Cs3Ag2CdCl9 (space group P-3m1); r²SCAN+rVV10; DOS at E_F 0.23 per eV per atom
LaRhAs (space group P63/mmc); r²SCAN; DOS at E_F 0.97 per eV per atom
MnAu5 (space group P4/mmm); r²SCAN; DOS at E_F 0.31 per eV per atom
ZrTiPt (space group Amm2); r²SCAN; DOS at E_F 0.91 per eV per atom